Y₄Hf₃O₁₂ [P-1], interstitial Hf (Hfᵢ), at the allowed chemical potentials that minimize its formation energy
functional: r²SCAN with HSE06 band edges
remark: further charges may be stable
defect formation energy ΔH_D,q (q = +4, E_F = E_V): -13.46 eV
defect formation energy ΔH_D,q (q = +3, E_F = E_V): -9.11 eV
defect formation energy ΔH_D,q (q = +2, E_F = E_V): -4.81 eV
defect formation energy ΔH_D,q (q = +1, E_F = E_V): 0.00 eV
defect formation energy ΔH_D,q (q = 0, E_F = E_V): 5.11 eV
defect formation energy ΔH_D,q (q = -1, E_F = E_V): 10.33 eV

Sr2TaN3 [Cmc21], C on N's site, site 4a at 0 0.39 0.13, in the growth that favours it most
functional: r²SCAN with HSE06 band edges
defect formation energy ΔH_D,q (q = +1, E_F = E_V): 1.56 eV
defect formation energy ΔH_D,q (q = 0, E_F = E_V): 1.76 eV
defect formation energy ΔH_D,q (q = -1, E_F = E_V): 3.24 eV

CaZnOS [P6₃mc], Ca antisite on the Zn site (CaZn), at the allowed chemical potentials that minimize its formation energy
functional: r²SCAN with HSE06 band edges
defect formation energy ΔH_D,q (q = +1, E_F = E_V): 1.71 eV
defect formation energy ΔH_D,q (q = 0, E_F = E_V): 1.42 eV

BaTi₂F₁₀ [C2/c], Ta-for-Ti substitution (TaTi), at the allowed chemical potentials that minimize its formation energy
functional: r²SCAN with HSE06 band edges
remark: further charges may be stable; Its formation energy is below zero at every Fermi level, so either the crystal takes up this defect in bulk, or a competing phase that would limit it isn't listed
defect formation energy ΔH_D,q (q = +1, E_F = E_V): -5.08 eV

Zn₂OS [I-42d], Li-for-Zn substitution (LiZn), at the allowed chemical potentials that minimize its formation energy
functional: r²SCAN with HSE06 band edges
remark: further charges may be stable
defect formation energy ΔH_D,q (q = 0, E_F = E_V): 1.50 eV
defect formation energy ΔH_D,q (q = -1, E_F = E_V): 2.12 eV

ordered AlSb₀.₅As₀.₅ [I-42d], Sb antisite on the As site (SbAs), at the allowed chemical potentials that minimize its formation energy
functional: r²SCAN+rVV10 with HSE06 band edges
defect formation energy ΔH_D,q (q = 0, E_F = E_V): 0.17 eV

Bi3ScO6 [R-3], Cl on O's site, site 18f at 0.05 0.2 0.39, in the growth that favours it most
functional: r²SCAN with HSE06 band edges
defect formation energy ΔH_D,q (q = +1, E_F = E_V): -0.04 eV
defect formation energy ΔH_D,q (q = -1, E_F = E_V): 5.09 eV

In2Ta3Cl9 [C2/m], O on Cl's site, site 4g at 0 0.27 0, in the growth that favours it most
functional: r²SCAN+rVV10 with HSE06 band edges
defect formation energy ΔH_D,q (q = -1, E_F = E_V): 1.14 eV